Simulation summary

With DFT (r2SCAN), we obtain for rhombohedral SrSbO3 in R3, no. 146 a cell volume V (hexagonal axes) of 463.3 Å³ and a number of formula units Z of 6.